Calculated properties

- tetragonal TiV (#129): r2SCAN meta-GGA interband ε2 (0.5 eV) 71, interband ε2 (0.75 eV) 44, interband ε2 (1 eV) 31, interband ε2 (1.25 eV) 23, interband ε2 (1.5 eV) 19, interband ε2 (2 eV) 18